Simulation summary

Crystal & Space group & Functional & Theoretical band gap E_g [eV] \\
\hline
InAu2Y2 & P4/mbm & N12-SX & 0.00 \\